DFT results

LiAg3 (I4/mmm) was studied in PBEsol, where its cell volume (Z = 2) equals 127.8 Å³.
CsKLi2Te2 (P-3m1) was studied in r2SCAN, where its cell volume equals 201.4 Å³ and its number of formula units Z equals 1.
Within r2SCAN, ScAu2Be2 (I4/mmm) is found to have a cell volume of 153.7 Å³ and a number of atoms in the cell of 10.
Within r2SCAN+rVV10, TlInBr4Cl2 (C2) is found to have a cell volume (16 atoms) of 485.6 Å³.
MgPt4ZnSb (P4/mmm) was studied in r2SCAN, where its cell volume (7 atoms) equals 117.4 Å³ and its volume per atom equals 16.77 Å³.
ZrTi3O8 (C222) was studied in PBE, where its cell volume (24 atoms) equals 298.8 Å³.
Within r2SCAN, Zr9O2N4 (P-3c1) is found to have a cell volume of 433.2 Å³ and a number of atoms in the cell of 30.
Ga2PAs (P3m1) was studied in optB86b-vdW, where its cell volume equals 261.6 Å³ and its number of formula units Z equals 3.